{"formula": "InB2P3", "sg": "R3", "xc": "MACE-MPA-0+D3(BJ) (machine-learned potential)", "cell volume (hexagonal axes) [Å³]": 556.0, "number of atoms in the cell": 36, "volume per atom [Å³]": 15.44}
{"formula": "CdCr6Ge", "sg": "Pm-3", "xc": "PBEsol", "conventional cell volume (Z = 1) [Å³]": 99.31, "volume per atom [Å³]": 12.41}
{"formula": "Ni2Sb2Te5", "sg": "C2/m", "xc": "r2SCAN+rVV10", "cell volume V [Å³]": 1833, "number of formula units Z": 8}
{"formula": "YAgTe2", "sg": "P-3m1", "xc": "LDA", "unit cell volume [Å³]": 104.8, "number of atoms in the cell": 4}